Calculated properties

According to r2SCAN, ThWO4(TeO3) [P21/c, No. 14] has an avg. Bader charge (Th) of 2.90 e, an avg. Bader charge (W) of 3.06 e, an avg. Bader charge (Te) of 2.45 e and an avg. Bader charge (O) of -1.20 e.
At the r2SCAN level, CuVO3F [P-1, No. 2] (evaluated at temperature T = 600 K) shows a phonon frequency at 50% of cumulative κ_lat (grain size 100 nm) of 107 1/cm and a phonon frequency at 90% of cumulative κ_lat (grain size 100 nm) of 448 1/cm.
At the r2SCAN level, LaPuN2I [P21/m, No. 11] shows a formation energy relative to the convex hull of 0.0 meV/atom, a cohesive energy per atom of 5.28 eV/atom, a density of 7.31 g/cm³ and a ΔE_f with SOC of -1.694 eV/atom.
At the r²SCAN+SOC level, Ba2IrO6 [Fm-3m, No. 225] ((110)-plane biaxial strain: +1.5%) shows a cell volume per atom of 15.4 Å3/atom.
According to r2SCAN, the (012) surface of Ce2TaC2 [Immm] has a surface energy γ of 1.27 J/m².
At the r²SCAN+U level, BaMnFeF7 [C2/c, No. 15] shows a Curie point temperature of 45 K, a T_MF of 146 K, a Curie-Weiss temperature θ_CW of -166 K and a spin wave (SW) bandwidth W_SW of 17 meV.
At the r2SCAN level, CuAu3Zn [C2/c, No. 15] shows an interband contribution to ε_2 at 3 eV of 7.4 and an interband contribution to ε_2 at 5 eV of 5.2.
At the PBEsol level, Mn9FeCo8Al18 [C2/m, No. 12] shows a rigidity modulus of 106 GPa and an E-modulus of 263 GPa.
According to r²SCAN+rVV10, BiGa2S4 [P4/nnc] has an enthalpy of formation of -0.72 eV/atom.
According to HSE06, C17H14O6 [P-1] has a computed band-gap energy of 3.05 eV.
According to r2SCAN, MgPt4Al3 [Pmma, No. 51] has an enthalpy of formation of -1.00 eV/atom.
At the r2SCAN level, Li3Ni4Cu [Pmna, No. 53] shows an enthalpy of formation of 0.03 eV/atom.
At the PBEsol level, LaAg2 [I4/mmm] shows a bulk modulus K of 70 GPa.
According to r2SCAN, SrYCuS3 [P21/m, No. 11] has an effective electron mass in the b direction of 0.33 mₑ, an electron mass parallel to the a-axis of 0.43 mₑ and an effective mass of electrons along the ab-plane normal of 23 mₑ.
At the WC level, ruthenium ([11-20] axis strained uniaxially by +1.5%) shows a DOS within ~0.2 eV of E_F of 0.817 states/eV per atom, a Fermi velocity averaged over the Fermi surface of 6.419 10⁵ m/s, an E_strain of 4.909 meV/atom and an axial stress under uniaxial loading (tensile positive) of 7.498 GPa.
At the r²SCAN+U level, KCe3Br8 [C2/m] shows a formation energy relative to the convex hull of 51 meV/atom and a density of 3.69 g/cm³.
According to r²SCAN+rVV10, amorphous Si77Y18B5 oxide (remark: a learned potential made the glass) has a c_v (harmonic, 100 K) of 0.244 J g⁻¹ K⁻¹, a c_v (harmonic, 150 K) of 0.375 J g⁻¹ K⁻¹, a c_v (harmonic, 200 K) of 0.484 J g⁻¹ K⁻¹, a c_v (harmonic, 250 K) of 0.575 J g⁻¹ K⁻¹, a c_v (harmonic, 300 K) of 0.650 J g⁻¹ K⁻¹ and a c_v (harmonic, 400 K) of 0.764 J g⁻¹ K⁻¹.
According to r2SCAN, Rh4Ir2Pt3 [C2/m, No. 12] has a total DOS at the Fermi energy calculated with SOC of 1.29 per eV per atom and an E_coh (SOC) of 5.48 eV/atom.
At the HSE06 level, LaCuSn [P63mc, No. 186] (constrained to the LaAuSn lattice) shows a DOS within ~0.2 eV of E_F of 0.123 states/eV per atom.
At the r2SCAN level, Sc2MgMo [Pmmm] shows an avg. Bader charge (Sc) of 1.21 e, an avg. Bader charge (Mg) of -0.02 e and an avg. Bader charge (Mo) of -2.41 e.
According to r2SCAN, W3Ru5 [P-6m2, No. 187] has a density of 15.21 g/cm³, an average nearest-neighbour interatomic distance of 2.702 angstrom, a lattice parameter a of 2.752 angstrom, a c of 17.59 angstrom and a mean bond length between the W site and its 12 nearest neighbours of 2.744 angstrom.
At the HSE06 level, CsBa2SiO4F [I4/mcm, No. 140] shows a computed min. direct gap of 5.97 eV.
At the r2SCAN level, TiIr [Cmcm] shows a worst-axis resistivity scaling figure of merit ρ_0 × λ of 198 ×10⁻¹⁶ Ω m².
According to r2SCAN, SrNi5Si2 [Immm, No. 71] has a g(E_F) of 0.54 per eV per atom.